Calculated properties

| Crystal | Symmetry | Method | Isochoric heat capacity (50 K) [J/(mol K)] | Isochoric heat capacity (100 K) [J/(mol K)] | Isochoric heat capacity (200 K) [J/(mol K)] | Isochoric heat capacity (298 K) [J/(mol K)] | Isochoric heat capacity (600 K) [J/(mol K)] | Isochoric heat capacity (1000 K) [J/(mol K)] |
|---|---|---|---|---|---|---|---|---|
| Fr3V2Br9 | P6_3/mmc, no. 194 | r2SCAN+U+rVV10 | 197 | 281 | 328 | 339 | 346 | 349 |